At the r²SCAN+rVV10 level, Be3TiN3 (space group P-6m2) shows a hyperbolic bandwidth of 0.00 eV, a C*ab of 0.00, a lightness L* of 62, a colour coordinate a* of 0.00, a b* component in CIE L*a*b* color space of 0.00 and a solar absorptance αs (flat surface) of 73 %.